Computed values

- Mg₂SnGeN₄ (Pmn2₁): r²SCAN net magnetic moment 0.00 μB/formula unit
- PrNiSi (P4/nmm): r2SCAN-L (remark: 4f moments left out) net magnetic moment 0.28 μB/formula unit
- CaSc8Pt10 (I4/m): r²SCAN net magnetic moment 0.00 μB/formula unit
- zirconium nitride fluoride (P2₁/c): HSE net magnetic moment 0.00 μB/formula unit
- CsGdSeS (P2/m): LDA (remark: another spin order may be lower) net magnetic moment 7.0 μB/formula unit
- BaZr(AsO4)2 (C2/m): r2SCAN+rVV10 net magnetic moment 0.00 μB/formula unit
- nickel perrhenate (C2/m): r2SCAN+U+rVV10 net magnetic moment 2.00 μB/formula unit
- TiVF₆ (Fm3̄m): PBE0 net magnetic moment 0.00 μB/formula unit
- Ti₇Rh (Immm): r²SCAN net magnetic moment 0.00 μB/formula unit
- Nb₃Mn₂Zn (P4/mmm): r²SCAN net magnetic moment 0.00 μB/formula unit
- PbBiO(PO₄) (P1̄): r²SCAN net magnetic moment 0.00 μB/formula unit
- YInSnTe₃ (P3m1): r2SCAN+rVV10 net magnetic moment 0.00 μB/formula unit